HfCu2S3 [#11], valence-band holes
functional: r2SCAN + SOC
remark: The undoped crystal's own electrons and holes change the coefficient by 10 μV/K or more up to 10¹⁸ per cm³ at 600 K and up to 10¹⁹ at 900 K, and the second set's often at heavier doping and lower temperature too. Those values hang on the gap, and on giving electrons and holes the same relaxation time. r2SCAN usually makes a gap too narrow
largest ratio of power factor to scattering time at 300 K: 6.2 ×10¹⁰ W/(m K² s)
largest ratio of power factor to scattering time at 600 K: 18 ×10¹⁰ W/(m K² s)
largest ratio of power factor to scattering time at 900 K: 33 ×10¹⁰ W/(m K² s)

Ca5Au2O8 [I4/mmm]
functional: r2SCAN meta-GGA
lowest zone-center optical phonon frequency (negative if imaginary): -75.38 1/cm

Mn2EuCa3O8 [#99]
functional: r2SCAN+U
spin polarisation of the current: 97 %

MnCoBi2O6 [#15]
functional: r2SCAN+U
dNN(Mn–O): 1.90 Å
dNN(Co–O): 2.08 Å
dNN(Bi–O): 2.23 Å

Rh3MoTi4 [#139]
functional: r2SCAN meta-GGA
Vzz at the Ti nucleus: 0.30 ×10²¹ V/m²
quadrupole asymmetry parameter for titanium: 0.40
absolute value of the nuclear quadrupole coupling constant of titanium: 1.77 MHz
highest zero-field quadrupole resonance frequency of the Ti nuclei: 0.372 MHz
Vzz at the Mo nucleus: 0.86 ×10²¹ V/m²
quadrupole asymmetry parameter for molybdenum: 0.00

Sn2P2Se6 [P21/c], Se vacancy, site 4e at 0.1 0.19 0.94
functional: HSE06 hybrid DFT
transition level ε(2+/0) measured from the VBM: 0.23 eV
transition level ε(2+/0) measured down from the CBM: 1.48 eV
transition level ε(0/2−) measured from the VBM: 1.50 eV
transition level ε(0/2−) measured down from the CBM: 0.21 eV

C11H23N3OS2 [#2]
functional: r2SCAN+rVV10
heat of formation: -0.16 eV per atom

MnPd8Te2 [C2/m]
functional: r2SCAN meta-GGA
elastic stiffness constant C11: 99.2 GPa
elastic stiffness constant C12: 90.4 GPa
elastic stiffness constant C13: 92.3 GPa
elastic stiffness constant C22: 165 GPa
elastic stiffness constant C23: 126 GPa
elastic stiffness constant C33: 222 GPa